Compound, Symmetry, Case, Method, Remark, Result, lab value
tetragonal Cs₃MnH₅, No. 140, "neutral Liᵢ center, 36-atom cell", hybrid DFT (HSE06), -, calculated widest gap in the density of states around E_F 2.554 eV; calculated HOMO-LUMO gap 0.414 eV; total spin moment per cell 19 μB; largest atomic spin magnetic moment 3.767 μB, -
orthorhombic ordered Hg₀.₆Zn₀.₄Se₀.₂Te₀.₈, No. 44, "neutral V_Zn center (next to 4 Te), 30-atom cell", hybrid DFT (HSE06), -, calculated widest gap in the density of states around E_F 0.570 eV; calculated HOMO-LUMO gap 0.000 eV, -
trigonal ZrPtS₃Te, No. 156, -, mTASK, -, calculated widest gap in the density of states around E_F 0.559 eV; calculated HOMO-LUMO gap 0.559 eV, -
Sn3Sb4, P-43m, -, hybrid DFT (HSE06), -, calculated widest gap in the density of states around E_F 0.426 eV; calculated HOMO-LUMO gap 0.426 eV, -
monoclinic BaSiSe₃, No. 12, "As_Se center (3-fold site), 16.7% As", hybrid DFT (HSE06), -, calculated widest gap in the density of states around E_F 1.831 eV; calculated HOMO-LUMO gap 0.000 eV, -
rhombohedral ZnIn₂GeO₆, No. 146, "neutral Heᵢ center, 40-atom cell", mTASK, -, calculated widest gap in the density of states around E_F 3.177 eV; calculated HOMO-LUMO gap 3.177 eV, -
rhombohedral Lu₂C₃N₆, No. 167, "Sc_Lu center, 1 in 8", DD-r2SCANH, -, calculated widest gap in the density of states around E_F 6.351 eV; calculated HOMO-LUMO gap 6.351 eV, -
CsCdN3O6, R3, "S substituting for N, 8.33% S", hybrid DFT (HSE06), -, calculated widest gap in the density of states around E_F 2.352 eV; calculated HOMO-LUMO gap 2.352 eV; total spin moment per cell 1 μB; largest atomic spin magnetic moment 0.174 μB, -
monoclinic WO₃, No. 14, -, DFT (r2SCAN), doubtful: the cell's symmetry or starting geometry may have kept it from a lower structure, calculated widest gap in the density of states around E_F 2.110 eV; calculated HOMO-LUMO gap 2.110 eV, band gap 2.76 eV
TaTe2H, R3m, "neutral H interstitial, 28-atom cell", HSE06+D3(BJ), -, calculated widest gap in the density of states around E_F 1.469 eV; calculated HOMO-LUMO gap 0.000 eV, -
Zn2InAl3O8, R-3m, -, hybrid DFT (HSE06), -, calculated widest gap in the density of states around E_F 4.593 eV; calculated HOMO-LUMO gap 4.593 eV, -
Cd4Hg2S3Se3, Pmm2, "In substituting for Cd (site 4 of 4), 1 in 8", hybrid DFT (HSE06), -, calculated widest gap in the density of states around E_F 0.721 eV; calculated HOMO-LUMO gap 0.000 eV, -
Zn8S7Se, P-4m2, -, mTASK, -, calculated widest gap in the density of states around E_F 3.760 eV; calculated HOMO-LUMO gap 3.760 eV, -
monoclinic PdGeSe₃, No. 12, -, r2SCAN+rVV10, -, calculated widest gap in the density of states around E_F 0.961 eV; calculated HOMO-LUMO gap 0.961 eV, -
θ-Al₂O₃, No. 12, "H_O center (site 1 of 3), 8.33% H", CAM-B3LYP, -, calculated widest gap in the density of states around E_F 5.032 eV; calculated HOMO-LUMO gap 4.542 eV; total spin moment per cell 1 μB; largest atomic spin magnetic moment 0.242 μB, "undoped Al2O3 (θ, C2/m): band gap 7.4 eV"
monoclinic ordered Sn₀.₀₆₂₅Ge₀.₁₈₇₅Si₀.₇₅, No. 8, -, HISS, -, calculated widest gap in the density of states around E_F 0.611 eV; calculated HOMO-LUMO gap 0.611 eV, -
monoclinic Na₃VBr₆, No. 5, "neutral v_Br center (site 2 of 3), 30-atom cell", hybrid DFT (HSE06), doubtful, calculated widest gap in the density of states around E_F 1.634 eV, -
monoclinic YBiO₄, No. 13, -, DFT (PBEsol), -, calculated widest gap in the density of states around E_F 2.979 eV; calculated HOMO-LUMO gap 0.703 eV, -
YAgS2, C2/m, -, revM06, -, calculated widest gap in the density of states around E_F 4.674 eV; calculated HOMO-LUMO gap 4.674 eV, -
Al5As2Sb3, R3m, -, DFT (r2SCAN), -, calculated widest gap in the density of states around E_F 1.004 eV; calculated HOMO-LUMO gap 1.004 eV, -
rhombohedral NaBa₃SbO₆, No. 167, -, TPSS, -, calculated widest gap in the density of states around E_F 3.350 eV; calculated HOMO-LUMO gap 3.350 eV, -
trigonal ordered Sr₀.₅Ca₀.₅SO₄, No. 164, -, DFT (PBEsol), -, calculated widest gap in the density of states around E_F 5.308 eV; calculated HOMO-LUMO gap 5.308 eV, -
monoclinic ordered Cs₀.₅Rb₀.₅TlI₂, No. 10, "Ba_Cs center, 1 in 4", DFT (PBEsol), -, calculated widest gap in the density of states around E_F 2.768 eV; calculated HOMO-LUMO gap 0.000 eV, -
rhombohedral KTe₃O₆F, No. 148, "neutral V_K center, 44-atom cell", hybrid DFT (HSE06), "doubtful: the run may have ended in a false, metastable or unconverged electronic or spin state", calculated widest gap in the density of states around E_F 4.355 eV; calculated HOMO-LUMO gap 0.000 eV; total spin moment per cell 0.000 μB; largest atomic spin magnetic moment 0.000 μB, -